According to DFT-PBEsol, BeMnO2 [I-42d] (remark: not the ground state) has a unit cell volume of 152.1 Å³ and a number of formula units Z of 4.

At the MACE-MPA-0 (machine-learned potential) level, Hf2AlO5 [Cmcm] shows a unit cell volume of 403.3 Å³, a number of formula units Z of 4 and a volume per atom of 12.60 Å³.

At the DFT-HSE06 level, Ti3SiC [Pm-3m] shows a unit cell volume of 68.49 Å³ and a number of atoms in the cell of 5.

According to DFT-r2SCAN, Tc2BeSi2 [I4/mmm] has a unit cell volume of 122.5 Å³, a number of formula units Z of 2 and a volume per atom of 12.25 Å³.

At the MACE-MPA-0 (machine-learned potential) level, Ga2Al3AsSb4 [R3m] shows a unit cell volume (hexagonal axes) of 854.9 Å³, a number of atoms in the cell of 30 and a volume per atom of 28.50 Å³.

According to r²SCAN+U, Cr8ZrTi7F48 [I4/mmm] has a unit cell volume of 2016 Å³, a number of atoms in the cell of 128 and a volume per atom of 15.75 Å³.

At the DFT-HSE06 level, Mg10Ni3O16 [C2/m] shows a unit cell volume of 1134 Å³ and a number of atoms in the cell of 116.

According to DFT-r2SCAN, Co2TiSi [P63/mmc] has a unit cell volume (Z = 2) of 99.04 Å³.